compound	space group	system	theory	remark	result	experimental value
ferroelectric orthorhombic HfO2 (100) deposited on Sb2Te2Se (0001)	-	-	r2SCAN+rVV10	-	work of separation 0.268 J/m²; shortest distance across 3.12 Å; interface dipole 0.299 eV	-
amorphous Ti38Zr33Nb29 oxide	-	-	r2SCAN with HSE06's shift	a learned potential made the glass	calculated Tauc gap 4.148 eV; refractive index at 633 nm 2.279	-
β-silicon nitride	-	Hf_Si–Si_N pair	HSE06	Hf_Si–Si_N(+3) may not be converged	binding energy (positive if they attract) (Hf_Si(0) + Si_N(+2) + h⁺ → Hf_Si–Si_N(+3)) 2.98 eV	-
MnVS4	P2/m	-	r2SCAN+rVV10	-	colour CIELAB (L*) 68; colour CIELAB (a*) -2; colour CIELAB (b*) 0.00; colour CIELAB (C*) 2	-
Ti10PdPt	C2/m	-	EAM (force field)	-	elastic Debye temperature 289.5 K	-
ordered Sr0.5Ca0.5ZnIn	P-3m1	-	r2SCAN	-	unscreened plasma energy of free electrons 3.91 eV; lowest plasmon 11.46 eV; plasmonic quality −ε1/ε2 at 633 nm 0.42; sunlight absorbed by an opaque piece 41 %; daylight through a 10 nm film 30 %; width of hyperbolic range 0.00 eV	-
Sr4Cu3Al	Pmm2	-	r2SCAN	-	elastic constant (C44) 19.6 GPa; elastic constant (C55) 16.4 GPa; elastic constant (C66) 14.5 GPa	-
Fr2NaCrCl6	Fm-3m	-	r2SCAN+U+rVV10	-	volume 27 Å³/atom	-
α′-gallium(III) sulfide	Cc	-	LAK	-	formation energy -0.9 eV/atom	formation enthalpy = -122.8 kcal/mol (298 K)
Mg2RuCd	Imm2	-	PBEsol	-	volume 17 Å³/atom	-
In4Al2P5Sb	P1	Si substituting for P (site 5 of 5), 1 in 10	LDA	doubtful	net spin moment of the cell 0.061 μB; largest spin moment on one atom 0.008 μB	-
TiRhAs	F-43m	-	r2SCAN	-	distance to the next valence band 0.00 eV	-
Zn2CdGe3As6	C2	-	SevenNet-0 (machine-learned potential)	-	lowest optical phonon at the zone centre (negative if imaginary) 49.91 cm⁻¹	-
La2SiTe	P6_3/mmc	-	r2SCAN+rVV10	-	permittivity at 633 nm (ε1) 5.0; permittivity at 633 nm (ε2) 7.6	-
Sr7Mn4O13	P2_1/c	-	r2SCAN	-	Neel temperature 190 K; mean field temperature 545 K; Curie Weiss temperature -565 K; magnon bandwidth 81 meV; fastest magnon speed 24 km/s; slowest magnon speed 6.6 km/s	-
Ti6WAl5	Cmmm	-	r2SCAN	-	formation energy -0.4 eV/atom	-
NaCrTiS4	Cm	-	r2SCAN	-	electron mass (along b) 0.30 m_e	-
LiTl2PbBr5	Cmc2_1	-	r2SCAN+rVV10	-	energy above hull 17 meV/atom; cohesive energy 3.03 eV/atom; density 6.05 g/cm³; formation energy with spin-orbit coupling -1.085 eV/atom	-
Ti5Co6Ni	C2/m	neutral Co_Ti center (site 1 of 3), 24-atom cell, chemical potentials of the pure elements	r2SCAN+rVV10	doubtful: it includes the strain energy of another functional's geometry	formation energy -0.2 eV	-
Cd2HgZn3Se6	Cm	-	DD-r2SCANH	-	calculated widest gap near the Fermi level 1.808 eV; calculated gap between filled and empty levels 1.808 eV	-
ordered Cd0.5Zn0.5Se	R3m	neutral V_Se center, Wyckoff position 3a at (0, 0, 0.62), Se-rich limit	r2SCAN+rVV10	-	unrelaxed formation energy 3.83 eV; change of net moment 0.0 μB	-
CaLaAl2Si2	P-3m1	neutral Ca_i center, 24-atom simulation cell	r2SCAN	-	density of states within about 0.4 eV of the Fermi level 0.369 states/eV per atom	-
ordered Mg0.2Zn0.8O	I4/m	-	PBEsol	-	elastic constant C33 258.1 GPa; elastic constant C44 95.29 GPa; Poisson's ratio (Hill average) 0.312; longitudinal speed of sound in a polycrystal 6.710 km/s; transverse speed of sound in a polycrystal 3.508 km/s; elastic Debye temperature 549.1 K	-
BiCu6O8	Fm-3m	-	r2SCAN	-	net magnetic moment 0.0 μB/atom	-
schafarzikite-type MgSb2O4	-	evaluated at temperature T = 300 K	r2SCAN	-	frequency below which heat is carried (50%) 41 cm-1; frequency below which heat is carried (90%) 283 cm-1	-
Na2TcI6	R-3	-	r2SCAN+rVV10	-	electron mass (in the ab plane) 3.3 m_e; electron mass (along c) 2.4 m_e	-
ScMg15	P-6m2	-	r2SCAN	-	resistivity times mean free path along worst axis 30.6 ×10⁻¹⁶ Ω m²	-
ZnInAsSe	R3m	-	r2SCAN+rVV10	-	volume 25 Å³/atom	-
ordered LuSe0.75S0.25	Pm-3m	-	r2SCAN+D4+SOC	doubtful: it includes the strain energy of another functional's geometry	energy of mixing from LuS and LuSe in the Fm-3m structure 20.70 meV/atom	-
La2GeAt2	R-3m	-	r2SCAN+rVV10	-	quadrupole coupling size (Ge) 2.16 MHz; highest NQR line (Ge) 0.360 MHz; field gradient Vzz (At) 6.14 ×10²¹ V/m²; field gradient's asymmetry (At) 0.00	-
TiPd7	Fm-3m	+1.5% biaxial strain parallel to (001)	SCAN+rVV10	-	density of states within about 0.2 eV of the Fermi level 1.030 states/eV per atom	-
Ca2MnF6	P42/mnm	-	r2SCAN+U	without LO-TO splitting	highest zone-center phonon frequency 470 cm-1	-